Computed values

## SrIrCuZn (space group R3m, rhombohedral)
r2SCAN results
bulk modulus: 73 GPa

## Mn₅Co₂Al (space group Pmn2₁, orthorhombic)
r2SCAN results
bulk modulus: 106 GPa

## (NH₄)₂SrFe(CN)₆ (space group P2₁/c, monoclinic)
r2SCAN+rVV10 results
bulk modulus: 35 GPa

## C7H5NO5 (space group P-1)
r2SCAN+rVV10 results
bulk modulus: 19 GPa

## LiNi₂B₂ (space group P4/mbm, tetragonal)
PBEsol results
bulk modulus: 211 GPa

## strontium monoxide (space group R3̄m, rhombohedral)
r2SCAN results
bulk modulus: 92 GPa
experiment: SrO (NaCl type, Fm-3m): bulk modulus = 91 GPa (mean cation polyhedral modulus, equals crystal's by symmetry)

## InSb(P2O7)2 (space group Pna21)
r2SCAN results
bulk modulus: 64 GPa

## hcp elemental erbium
r2SCAN results
bulk modulus: 45 GPa
experiment: bulk modulus = 41.1 GPa